DFT-r2SCAN predicts that C40 HfSn2 has a 1D u_rms(Hf) at 0 K of 0.032 Å and a 1D u_rms(Sn) at 0 K of 0.036 Å. DFT-r2SCAN predicts that CaTaF7 (P21/m) has a 1D u_rms(Ca) at 0 K of 0.053 Å, a 1D u_rms(Ta) at 0 K of 0.031 Å and a 1D u_rms(F) at 0 K of 0.064 Å. r2SCAN+U gives rhombohedral BiMg2MnO6 (R3) a 1D u_rms(Bi) at 0 K of 0.029 Å, a 1D u_rms(Mg) at 0 K of 0.049 Å, a 1D u_rms(Mn) at 0 K of 0.035 Å and a 1D u_rms(O) at 0 K of 0.054 Å. DFT-r2SCAN predicts that zircon-type TmVO4 has a 1D u_rms(Tm) at 0 K of 0.030 Å, a 1D u_rms(V) at 0 K of 0.036 Å and a 1D u_rms(O) at 0 K of 0.060 Å. DFT-r2SCAN predicts that cubic Sc4Co7Ge6 (Im-3m) has a 1D u_rms(Sc) at 0 K of 0.044 Å, a 1D u_rms(Co) at 0 K of 0.039 Å and a 1D u_rms(Ge) at 0 K of 0.037 Å. DFT-r2SCAN gives CaMg2(PO4)2 (P-3) a 1D u_rms(Ca) at 0 K of 0.050 Å, a 1D u_rms(Mg) at 0 K of 0.052 Å, a 1D u_rms(P) at 0 K of 0.042 Å and a 1D u_rms(O) at 0 K of 0.063 Å. DFT-r2SCAN predicts that orthorhombic ZnCrTiS4 (Imma) has a 1D u_rms(Zn) at 0 K of 0.046 Å, a 1D u_rms(Cr) at 0 K of 0.043 Å, a 1D u_rms(Ti) at 0 K of 0.046 Å and a 1D u_rms(S) at 0 K of 0.049 Å. DFT-r2SCAN predicts that L12 ScRh3 has a 1D u_rms(Sc) at 0 K of 0.045 Å and a 1D u_rms(Rh) at 0 K of 0.035 Å. DFT-r2SCAN predicts that cubic Y3SnC (Pm-3m) has a 1D u_rms(Y) at 0 K of 0.039 Å, a 1D u_rms(Sn) at 0 K of 0.039 Å and a 1D u_rms(C) at 0 K of 0.058 Å. DFT-r2SCAN gives rhombohedral Ca2Zr7O16 (R-3) a 1D u_rms(Ca) at 0 K of 0.050 Å, a 1D u_rms(Zr) at 0 K of 0.032 Å and a 1D u_rms(O) at 0 K of 0.055 Å. DFT-r2SCAN predicts that orthorhombic CaH4C4O6 (C2221) has a 1D u_rms(Ca) at 0 K of 0.050 Å, a 1D u_rms(H) at 0 K of 0.125 Å, a 1D u_rms(C) at 0 K of 0.055 Å and a 1D u_rms(O) at 0 K of 0.066 Å. DFT-r2SCAN predicts that orthorhombic BiIn2SbO8 (Cmmm) has a 1D u_rms(Bi) at 0 K of 0.027 Å, a 1D u_rms(In) at 0 K of 0.032 Å, a 1D u_rms(Sb) at 0 K of 0.029 Å and a 1D u_rms(O) at 0 K of 0.057 Å. DFT-r2SCAN gives monoclinic Na2Dy2B2TeO10 (P21/c) a 1D u_rms(Na) at 0 K of 0.070 Å, a 1D u_rms(Dy) at 0 K of 0.030 Å, a 1D u_rms(B) at 0 K of 0.052 Å, a 1D u_rms(Te) at 0 K of 0.029 Å and a 1D u_rms(O) at 0 K of 0.056 Å.